Compound	Symmetry	Method	E_f [eV atom⁻¹]
SrGdMnRhO6	Pc	r2SCAN+U	-2.47
Sn3WO6	C2/c	r2SCAN+rVV10	-1.80
Ca2PF	I41/amd	r2SCAN	-2.26
Dy4GaSbS9	Aea2	vdW-DF-cx	-1.67